First-principles data

monoclinic C₁₀H₁₀F₂N₂O₄ (P2₁, no. 4) by r²SCAN+rVV10 => H–O nearest-neighbor distance 0.97 Å, H–N nearest-neighbor distance 1.03 Å, C–H nearest-neighbor distance 1.08 Å, C–O nearest-neighbor distance 1.23 Å, C–F nearest-neighbor distance 1.35 Å, C–N nearest-neighbor distance 1.37 Å
Pm-3m MgPd(111) on Pmn21 Cu2CdSiSe4(010) by r²SCAN+rVV10 (remark: this method failed a lab check: work of separation) => separation work 1.27 J m-2
Gd3AlO6 (Cmc21) by DFT-HSE06 => theoretical Eg^dir 5.93 eV
trigonal RbNaThBr₆ (P3̄1c, no. 163) by r²SCAN+rVV10 => formation energy relative to the convex hull 39 meV per atom, cohesive energy 3.84 eV atom⁻¹, crystal density 3.94 g/cm^3, SOC-corrected formation energy -1.928 eV atom⁻¹
monoclinic K₂CdPdO₄ (P2/m, no. 10) by DFT-HSE06 => theoretical Eg^dir 2.09 eV, theoretical Eg^SOC 1.61 eV
orthorhombic FeCoGe₄ (Cmmm, no. 65) by DFT-r2SCAN => mean Bader effective charge QB of Fe -0.20 e, mean Bader effective charge QB of Co -0.35 e, mean Bader effective charge QB of Ge 0.14 e
orthorhombic Na₂CuPdF₈ (Cmmm, no. 65) by DFT-HSE06 => size of the largest magnetic moment inside any copper atomic sphere 0.80 Bohr magnetons
cubic Fe₁₃Sn₃ (Pm3̄m, no. 221) by DFT-r2SCAN => volume per atom 13.3 Å³/atom
monoclinic Rb₂Ni₂TeO₆ (C2/m, no. 12), absolute temperature 300 K by r²SCAN+U => lattice thermal conductivity along the a axis 4.1 W/(m K), b-axis lattice thermal conductivity 4.0 W/(m K), c-axis lattice thermal conductivity 2.7 W/(m K)
orthorhombic Li₂AgBrCl₂ (Cmc2₁, no. 36) by DFT-r2SCAN => formation energy relative to the convex hull 35 meV per atom, cohesive energy 3.16 eV atom⁻¹, crystal density 3.22 g/cm^3
chalcopyrite Ga₀.₅Al₀.₅N by DFT-r2SCAN => hole effective mass mh* in the (001) plane 1.2 m₀, hole mass parallel to the c-axis 1.2 m₀
rhombohedral zinc orthoborate (R3̄c, no. 167), (112̄6) surface plane by DFT-r2SCAN => VBM depth below vacuum 6.30 eV
tetragonal PuTc₂Ge₂C (P4/mmm, no. 123) by DFT-r2SCAN => technetium electric field gradient (Vzz) -9.57 ×10²¹ V/m², electric field gradient asymmetry η at the technetium nucleus 0.49, magnitude of e²qQ/h at the Tc site 29.9 MHz, highest NQR transition frequency for Tc 4.88 MHz, germanium electric field gradient (Vzz) 4.98 ×10²¹ V/m², electric field gradient asymmetry η at the germanium nucleus 0.00
orthorhombic HfZrAuCu (Cmm2, no. 35) by DFT-HSE06 => average DOS within approximately ±0.4 eV of the Fermi level 0.431 states/eV per atom
monoclinic ordered AgInSe₀.₅S₀.₅Te (C2, no. 5) by SevenNet-0 (machine-learned potential) => G_VRH 9.11 GPa, E_Hill 25.30 GPa, max. Γ phonon freq. (computed cell) 248.3 cm⁻¹, alloy formation enthalpy from the I212121 parent compounds AgInSeTe and AgInSTe -0.454 meV per atom, Poisson's ratio from the Hill-averaged bulk and shear moduli 0.388, longitudinal acoustic velocity (polycrystalline average) 3.033 km/s
Ba3Pd8In (R3m) by DFT-r2SCAN => indium electric field gradient (Vzz) -1.40 ×10²¹ V/m², electric field gradient asymmetry η at the indium nucleus 0.00, magnitude of e²qQ/h at the In site 26.2 MHz, highest NQR transition frequency for In 4.36 MHz